PET-MAD-S 1.6 (machine-learned potential) predicts that orthorhombic CGeSi$_{4}$ (Imm2) has a conventional cell volume of 200.3 Å³ and a number of formula units Z of 2.
MACE-MPA-0 (machine-learned potential) gives monoclinic Ga$_{8}$AsP$_{3}$Sb$_{4}$ (C2/m) a unit cell volume of 659.3 Å³ and a number of formula units Z of 2.
HSE predicts that monoclinic KCaZnTa$_{2}$N$_{5}$ (Cc) has a unit cell volume of 628.4 Å³, a number of formula units Z of 4 and a volume per atom of 15.71 Å³.
r²SCAN+rVV10 predicts that orthorhombic In$_{2}$O$_{3}$ (Cmc2$_{1}$) has a cell volume V (20 atoms) of 371.6 Å³.
r²SCAN+rVV10 gives In2Se3 (C2) a conventional cell volume (10 atoms) of 260.2 Å³.
HSE predicts that cubic Na$_{16}$In$_{4}$SnTe$_{12}$ (I23) has a cell volume of 2050 Å³, a number of atoms in the cell of 66 and a volume per atom of 31.06 Å³.
r²SCAN+rVV10 gives tetragonal La$_{5}$Sb$_{4}$As (I4/mmm) a unit cell volume of 675.4 Å³, a number of formula units Z of 2 and a volume per atom of 33.77 Å³.
HSE06+D3 predicts that tetragonal CuAuInGaTe$_{4}$ (I$\bar{4}$) has a unit cell volume (16 atoms) of 460.2 Å³ and a volume per atom of 28.76 Å³.
GGA-PBE gives orthorhombic Ga$_{3}$AlAs$_{4}$ (Pmm2) a volume of the conventional unit cell of 191.1 Å³, a number of formula units Z of 1 and a volume per atom of 23.88 Å³.
GGA-PBEsol gives orthorhombic SrPb$_{3}$Se$_{4}$ (Cmmm) a cell volume (16 atoms) of 461.8 Å³.
r²SCAN gives gray As (R$\bar{3}$m) (remark: it relaxed far from the starting structure) a cell volume (hexagonal axes) of 171.1 Å³, a number of atoms in the cell of 6 and a volume per atom of 28.52 Å³.
r²SCAN predicts that CaCeBi2O6 (C2/m) has a volume of the unit cell of 319.8 Å³ and a number of formula units Z of 2.
rev-vdW-DF2 gives hexagonal HfMoS$_{2}$Te$_{2}$ (P$\bar{6}$m2) a unit cell volume (Z = 1) of 139.8 Å³ and a volume per atom of 23.31 Å³.
r²SCAN+rVV10 predicts that monoclinic P$_{8}$Cl (C2/m) has a volume of the unit cell of 742.7 Å³ and a number of atoms in the cell of 36.
vdW-DF-cx gives tetragonal CaLaNi$_{4}$As$_{4}$ (P4/mmm) a volume of the conventional unit cell (Z = 1) of 168.4 Å³.
r²SCAN predicts that orthorhombic CoB (Cmcm) has a unit cell volume (Z = 4) of 61.00 Å³.
r²SCAN gives orthorhombic Ni$_{2}$Pt$_{3}$Hg$_{2}$ (Cmmm) a cell volume (14 atoms) of 221.8 Å³ and a volume per atom of 15.84 Å³.
N12 predicts that hexagonal CaCuB (P$\bar{6}$m2) (remark: doubtful: it relaxed to a cell whose proportions differ from the given one's by over 8%) has a unit-cell volume of 46.28 Å³ and a number of atoms in the cell of 3.
GGA-PBEsol gives rock-salt ScSb (Fm-3m) a volume of the conventional unit cell (8 atoms) of 195.3 Å³ and a volume per atom of 24.42 Å³.
GGA-PBEsol gives orthorhombic Ni$_{2}$Si (Pmmn) a cell volume (Z = 2) of 64.41 Å³.
r²SCAN gives Zr4BN3 (Pm-3m) a unit cell volume of 101.0 Å³ and a number of atoms in the cell of 8.
GGA-PBEsol gives Pd5HgIn4 (R-3m) a volume of the unit cell (hexagonal axes, 30 atoms) of 512.7 Å³ and a volume per atom of 17.09 Å³.
PET-MAD-S 1.6 (machine-learned potential) gives monoclinic MgAlSe$_{2}$I (P2/m) a cell volume of 138.5 Å³ and a number of atoms in the cell of 5.
MACE-MPA-0 (machine-learned potential) predicts that monoclinic Ta$_{3}$NbN$_{4}$O$_{4}$ (Cm) has a unit cell volume of 334.1 Å³, a number of formula units Z of 2 and a volume per atom of 13.92 Å³.
r²SCAN predicts that NaLi4Sc6Cr3O6(CO3)10 (P-3) has a volume of the conventional unit cell (60 atoms) of 618.0 Å³ and a volume per atom of 10.30 Å³.
DFT-LDA predicts that monazite EuPO$_{4}$ has a cell volume V (24 atoms) of 273.1 Å³.
GGA-PBE gives trigonal Cs$_{3}$Lu$_{2}$I$_{9}$ (P$\bar{3}$m1) a unit cell volume (14 atoms) of 672.1 Å³.
r²SCAN gives wurtzite CdSe a cell volume V of 115.5 Å³ and a number of atoms in the cell of 4.
HSE gives cubic TaAgCu$_{4}$ (F$\bar{4}$3m) a cell volume of 322.6 Å³ and a number of formula units Z of 4.
GGA-PBE predicts that A15 V3Ge (Pm-3n) has a unit cell volume (Z = 2) of 108.2 Å³.
r²SCAN gives SrCd3O4 (Cmmm) a cell volume V of 222.9 Å³ and a number of formula units Z of 2.
PET-OMat-S (machine-learned potential) gives tetragonal NbP (I4$_{1}$md) a volume of the unit cell (Z = 4) of 129.3 Å³.